C12H12CdI2N6 in P-1 / r²SCAN+rVV10 / electron effective mass m*: 7.50 m_0
TbCr3(BO3)4 in R32 / r²SCAN+U / electron effective mass m*: 4.10 m_0
BaAg2GeSe2S2 in C2 / r²SCAN+rVV10 / electron effective mass m*: 0.37 m_0
SrGdAuTe3 in Cmcm / r²SCAN+rVV10 / electron effective mass m*: 0.62 m_0
CaSrGe in F-43m / DFT-HSE06 / electron effective mass m*: 0.46 m_0
Rb3U3Ge2O13 in P-62c / r²SCAN+U / electron effective mass m*: 7.70 m_0
Ag2HgSiSe2S2 in C2 / DFT-r2SCAN / electron effective mass m*: 0.18 m_0
Mo4SeTe7 in P3m1 / DFT (LDA) / electron effective mass m*: 0.48 m_0
CdMg7S6Se2 in P3m1 / LMBJ / electron effective mass m*: 0.40 m_0
Ca3Er2PuN6 in C2/m / DFT-r2SCAN / electron effective mass m*: 6.00 m_0
Tl2TcBr2F4 in C2/m / r²SCAN+rVV10 / electron effective mass m*: 3.80 m_0
TlAgTeO3 in Iba2 / r²SCAN+rVV10 / electron effective mass m*: 0.67 m_0